Calculated properties

InNb2Hf2 [I4/mmm, #139] was studied in HSE06, where its cell volume per atom equals 20.3 A^3/atom.
SiSe [Cmc21] was studied in vdW-DF-cx, where its formation enthalpy equals -0.26 eV/atom.
Rb4CaCd3F12 [Im-3m] was studied in r2SCAN, where its single-crystal elastic constant C11 equals 123 GPa, its single-crystal elastic constant C12 equals 32.9 GPa and its single-crystal elastic constant C44 equals 19.0 GPa.
Within HSE06, the (001) surface of Gd3Y13O24 [C2] (ending in Gd3YO6 over YO2, from the bulk band edges) is found to have a surface ionization energy of 5.57 eV.
Within r2SCAN, Ba2Y2AgAuSe2Te4 [Amm2] (remark: doubtful: it includes the strain energy of another functional's geometry) is found to have a formation enthalpy of -1.57 eV/atom.
PbTl2I4 [C2/m, #12] was studied in r2SCAN+rVV10, where its E(VB) − E(VB−1) equals 0.50 eV.
Within r2SCAN, Cu4MgY [F-43m, #216] is found to have a rate of change of the top mode's frequency with pressure of 6.1 cm-1/GPa, a mode Grüneisen parameter γ of the highest optical phonon of 2.43, a lowest Grüneisen parameter among modes from 50 cm-1 upward of 0.9 and a modulus of volume elasticity of 102 GPa.
the HgC4N3H5Cl2 (001) surface [P21/m, #11] (outermost layer H, subsurface C and 2 H) was studied in r2SCAN+rVV10, where its outward relaxation of surface H atoms relative to the slab center equals 0.03 Å.
Hole transport in AsSe2 [C2, #5] was studied in r2SCAN with spin–orbit coupling, where its (PF/τ)_max (300 K) equals 11 ×10¹⁰ W/(m K² s), its (PF/τ)_max (600 K) equals 28 ×10¹⁰ W/(m K² s) and its (PF/τ)_max (900 K) equals 43 ×10¹⁰ W/(m K² s).
AuPt3O6 [Cmmm, #65] was studied in r2SCAN, where its single-crystal elastic constant C11 equals 346 GPa, its single-crystal elastic constant C12 equals 195 GPa, its single-crystal elastic constant C13 equals 139 GPa, its single-crystal elastic constant C22 equals 350 GPa, its single-crystal elastic constant C23 equals 182 GPa and its single-crystal elastic constant C33 equals 293 GPa.
Within HSE06, n-type carriers in Bi2O9S2 [P-1, #2] is found to have a Seebeck coefficient α for a doping density of 1e+18/cm³ at 300 K of -598 μV/K, a Seebeck coefficient α for a doping density of 1e+19/cm³ at 300 K of -400 μV/K, a Seebeck coefficient α for a doping density of 1e+20/cm³ at 300 K of -200 μV/K and a Seebeck coefficient α for a doping density of 1e+21/cm³ at 300 K of -7 μV/K.
RuY3Sr [P63/mmc, #194] was studied in r2SCAN, where its single-crystal elastic constant C11 equals 61.4 GPa, its single-crystal elastic constant C12 equals 18.3 GPa, its single-crystal elastic constant C13 equals 14.1 GPa, its single-crystal elastic constant C33 equals 75.9 GPa and its single-crystal elastic constant C44 equals 18.5 GPa.
A substitutional Br impurity at the O site (site 5 of 5) in beta-V2O5 (1-in-20 replacement) was studied in HSE06+D3(BJ) (remark: doubtful: it includes the strain energy of another functional's geometry), where its substitution energy E_sub equals 5.14 eV.
Within r2SCAN shifted to the HSE06 gap, ErSF [P4/nmm] (remark: 4f levels left out) is found to have a calculated absorption onset relative to the band gap of 0.45 eV, an absorption threshold for vertical transitions at α = 10 μm⁻¹ of 4.19 eV, a direct-transition absorption coefficient α(589 nm) of 0.00 per μm and an ideal PCE at 0.5 μm absorber thickness (direct transitions only) of 8.9 %.
Al5AgW2Nb [C2, #5] ((100) biaxial strain, ε = -1%) was studied in r2SCAN, where its cell volume per atom equals 15.8 A^3/atom.
Within r2SCAN, RuPdSrGe2 [I-4m2, #119] is found to have a unit cell dimension a of 4.205 Å, a lattice parameter c of 10.97 Å, a density ρ of 7.542 g/cc, a nearest-neighbor distance averaged over all atoms of 2.638 Å and a minimum interatomic distance of 2.471 Å.
In experiments on Si0.5Ge0.5 (alloy, amorphous), the optical gap is 1.43 eV (film, hydrogenated a-Si,Ge:H, about 50 at.% Ge, magnetron sputtered, Tauc plot). zinc-blende Si0.5Ge0.5 (biaxially strained by +3.6% in the (111) plane, cell otherwise fixed) was studied in HSE06, where its calculated bandgap energy equals 0.83 eV.
C10H3Cl6NO [P21, #4] was studied in r2SCAN+rVV10, where its E_above_hull equals 225 meV/atom, its cohesive energy per atom equals 4.87 eV/atom and its density ρ equals 1.88 g/cc.
Ga3ZnZr4 [Pmm2, #25] was studied in r2SCAN, where its CIE L* equals 68, its colour parameter a* equals 6, its CIE 1976 b* coordinate equals -3 and its chroma C* equals 7.
La6MoO12 [R-3] was studied in r2SCAN, where its temperature coefficient of the band gap at 300 K equals -0.91 meV/K, its zero-point renormalization of the band gap equals -881 meV, its vibrational correction to the energy gap at 300 K including zero-point motion equals -1060 meV, its Eg(300 K) − Eg(0 K) equals -179 meV and its orientationally averaged clamped-ion permittivity equals 4.60.
Within r2SCAN+rVV10, the UP4S12 (100) surface [I41/a, #88] (outermost layer PS, subsurface S) is found to have an outward relaxation of surface S atoms relative to the slab center of -0.12 Å and an outward relaxation of surface P atoms relative to the slab center of -0.17 Å.
Within r2SCAN, InRh3Y2 [R-3m, #166] is found to have a calculated bandgap energy of 0.00 eV.
Within MACE-MPA-0 (machine-learned potential), CuMn4Hf5 [P4/mmm, #123] (uniaxially strained by -1.2% along [110]) is found to have an elastic strain energy of 1.277 meV/atom and a uniaxial stress (tension positive) of -2.098 GPa.
Within HSE06, Mn8Ca5O13 [R3m, #160] is found to have a calculated bandgap energy of 3.12 eV.